Simulation summary

[r²SCAN+D4] double perovskite Cs2TlAgBr6: volume of the unit cell = 1370 Å³, number of atoms in the cell = 40
[r²SCAN] bilayer perovskite Sr3Rh2O7: volume of the unit cell = 627.4 Å³, number of atoms in the cell = 48